Crystal	Symmetry	Method	Electronic permittivity by r2SCAN
Ba2LaBiO6	Fm-3m	r2SCAN meta-GGA	4.39
pyrite-type MgTe2	Pa-3	r2SCAN meta-GGA	8.65
Cs₄MoO₅	C2, no. 5	r2SCAN meta-GGA	3.26
ICl₃	P1̄, no. 2	r2SCAN meta-GGA	4.21
AgBrF₄	C2/m, no. 12	r2SCAN meta-GGA	3.32
BiAsO4	Pmn21	r2SCAN meta-GGA	4.31
CsNbCl₆	R3̄m, no. 166	r2SCAN meta-GGA	3.42
YOBr	R3̄m, no. 166	r2SCAN meta-GGA	3.59
LiAs₃O₄Cl₂	P1, no. 1	r2SCAN meta-GGA	4.15
Bi3O3(OH)F2	P1	r2SCAN meta-GGA	4.23
LiBC	P63/mmc	r2SCAN meta-GGA	10.11
NaScZr₂N₄	R3̄m, no. 166	r2SCAN meta-GGA	7.63
Sr₅Sn₂P₆	Pbam, no. 55	r2SCAN meta-GGA	8.54
CsPO₃	P2₁, no. 4	r2SCAN meta-GGA	2.31
Li₅ReO₆	C2/m, no. 12	r2SCAN meta-GGA	4.13
KNaRhH₅	Cm, no. 8	r2SCAN meta-GGA	4.28
K2P4S11	C2	r2SCAN meta-GGA	4.65
Cd2AuAlTe4	I-42m	r2SCAN meta-GGA	8.84
Ba₃Sc₂O₅Cl₂	I4/mmm, no. 139	r2SCAN meta-GGA	3.85
SmAgS₂	R3̄m, no. 166	r2SCAN meta-GGA	7.22
CsLiCd₃O₄	Cm, no. 8	r2SCAN meta-GGA	4.50
Li₃Cu₂In₅O₁₀	R3̄m, no. 166	r2SCAN meta-GGA	4.34
BiTiSbO₆	P312, no. 149	r2SCAN meta-GGA	5.41
Mg₂RuH₄	Cmcm, no. 63	r2SCAN meta-GGA	6.02